Calculated properties

formula	space group	functional	result
CaGaAsO	#186	r²SCAN+D4	conventional cell volume (8 atoms) 149.1 Å³; volume per atom 18.64 Å³
half-Heusler HfNiSn	-	r2SCAN meta-GGA	conventional cell volume 224.4 Å³; number of atoms in the cell 12
Mg2CuAgAl2	C2/m	EAM (force field)	conventional cell volume (12 atoms) 213.9 Å³
GeWO5	#107	r2SCAN meta-GGA	unit-cell volume (14 atoms) 225.6 Å³; volume per atom 16.12 Å³
CaSiO3	#63	rigid-ion Morse (force field)	volume of the conventional unit cell (Z = 4) 197.4 Å³
Sr12Al14O33	#82	r²SCAN0	volume of the unit cell 1842 Å³; number of formula units Z 2
Hf3SeS	#63	r²SCAN+rVV10	conventional cell volume 399.8 Å³; number of formula units Z 4; volume per atom 19.99 Å³
MoReS2Se2	#156	PBE+D3(BJ)	unit cell volume (Z = 1) 109.1 Å³; volume per atom 18.18 Å³